At the B3PW91 level, Al<sub>4</sub>As<sub>3</sub>Ga<sub>2</sub>Sb<sub>3</sub> (space group #156) shows a calculated E<sub>g</sub> of 0.96 eV. According to HSE06, Ga<sub>2</sub>I<sub>6</sub>Pb (space group #146) has a calculated E<sub>g</sub> of 2.88 eV. According to HSE06, the (10-10) surface plane of CrFe<sub>3</sub>Sb<sub>4</sub> (space group #164) (6.8 Å thick) has a calculated E<sub>g</sub> of 0.00 eV. According to HSE06, GePb<sub>3</sub>Se<sub>4</sub> (space group #160) has a calculated E<sub>g</sub> of 0.75 eV. At the r²SCAN level, Ni<sub>7</sub>W<sub>6</sub> (space group #166) (under biaxial strain of +0.5% in the (0001) plane) shows a calculated E<sub>g</sub> of 0.00 eV. At the HSE06 level, Li2ZnSnTe4 (space group I-4) shows a calculated E<sub>g</sub> of 1.80 eV. According to HSE06, BaAg2BiSb (space group P4/nmm) has a calculated E<sub>g</sub> of 0.00 eV. At the HSE06 level, Br<sub>4</sub>CdKRb (space group #11) shows a calculated E<sub>g</sub> of 4.39 eV.